{"formula": "TiCs2F6", "sg": "Fm-3m, cubic", "xc": "DFT-PBEsol", "volume of the conventional unit cell [Å³]": 720.8, "number of formula units Z": 4, "volume per atom [Å³]": 20.02}
{"formula": "Zn4Hg3Te7", "sg": "I-4m2, tetragonal", "xc": "PBEsol+D3", "volume of the unit cell [Å³]": 853.2, "number of formula units Z": 2}
{"formula": "KRbLi2ZrTe4", "sg": "P2", "xc": "DFT (r2SCAN)", "unit cell volume [Å³]": 322.3, "number of atoms in the cell": 9, "volume per atom [Å³]": 35.81}
{"formula": "PbNa2GeTeSe3", "sg": "Cm, monoclinic", "xc": "PET-MAD-S 1.6 (machine-learned potential)", "volume of the unit cell [Å³]": 432.6, "number of formula units Z": 2}
{"formula": "NiTb3Si2", "sg": "Pnma, orthorhombic", "xc": "DFT (r2SCAN)", "cell volume (Z = 4) [Å³]": 527.0}
{"formula": "AuCu3-type In3Sc", "sg": "Pm-3m, cubic", "xc": "PET-OMAD-S (machine-learned potential)", "cell volume V [Å³]": 87.97, "number of formula units Z": 1}
{"formula": "Mo2ZrHfSi2", "sg": "Pmn2_1, orthorhombic", "xc": "SevenNet-l3i5 (machine-learned potential)", "unit cell volume [Å³]": 202.1, "number of formula units Z": 2}
{"formula": "In2PbI4", "sg": "C2/m", "xc": "MACE-MPA-0 (machine-learned potential)", "unit cell volume (Z = 2) [Å³]": 676.8}
{"formula": "Zr2NiGa8", "sg": "P4/mmm", "xc": "DFT (r2SCAN)", "conventional cell volume (11 atoms) [Å³]": 180.7}
{"formula": "MgCu4Sn-type Ni4YMg", "xc": "DFT (LDA)", "unit-cell volume (Z = 4) [Å³]": 317.1}
{"formula": "Ge2ZrTiO6", "sg": "P4/mmm", "xc": "DFT-PBEsol", "unit-cell volume (10 atoms) [Å³]": 125.8}
{"formula": "CoRh7", "sg": "Fm-3m, cubic", "xc": "optB86b-vdW", "remark": "not the ground state", "unit cell volume [Å³]": 431.4, "number of formula units Z": 4}
{"formula": "CaLaCoO4", "sg": "P4/mmm", "xc": "DFT (r2SCAN)", "conventional cell volume (14 atoms) [Å³]": 169.4}
{"formula": "GaPt5", "sg": "P2/m, monoclinic", "xc": "DFT (r2SCAN)", "volume of the conventional unit cell (Z = 1) [Å³]": 90.41}
{"formula": "ZnCdO2", "sg": "P-4m2, tetragonal", "xc": "r²SCAN+rVV10", "volume of the conventional unit cell [Å³]": 54.85, "number of formula units Z": 1, "volume per atom [Å³]": 13.71}
{"formula": "SrPt4In", "sg": "F-43m", "xc": "rSCAN", "volume of the conventional unit cell [Å³]": 455.0, "number of formula units Z": 4, "volume per atom [Å³]": 18.96}
{"formula": "W2NbTaSe6S2", "sg": "Pm, monoclinic", "xc": "GFN1-xTB (tight binding)", "cell volume V [Å³]": 215.2, "number of formula units Z": 1, "volume per atom [Å³]": 17.93}
{"formula": "ZnAl3Au2Sc3", "sg": "Cm, monoclinic", "xc": "MACE-MPA-0 (machine-learned potential)", "volume of the unit cell (18 atoms) [Å³]": 330.8}
{"formula": "NiVCl6", "sg": "P-31m", "xc": "r²SCAN+U", "conventional cell volume [Å³]": 200.3, "number of formula units Z": 1, "volume per atom [Å³]": 25.04}
{"formula": "α-Dy2S3", "xc": "revPBE", "cell volume V [Å³]": 442.4, "number of formula units Z": 4, "volume per atom [Å³]": 22.12}
{"formula": "Al3InZn2O8", "sg": "Cm, monoclinic", "xc": "DFT-PBE", "conventional cell volume [Å³]": 302.5, "number of atoms in the cell": 28}
{"formula": "CoAgKBr5", "sg": "C2/c, monoclinic", "xc": "r²SCAN+U+rVV10", "volume of the unit cell [Å³]": 964.5, "number of atoms in the cell": 32}
{"formula": "BiBaS2F", "sg": "Pmn2_1, orthorhombic", "xc": "r²SCAN+rVV10", "volume of the unit cell (Z = 2) [Å³]": 249.8, "volume per atom [Å³]": 24.98}
{"formula": "AgZnInTe3", "sg": "C222", "xc": "r²SCAN+rVV10", "cell volume [Å³]": 757.4, "number of formula units Z": 4}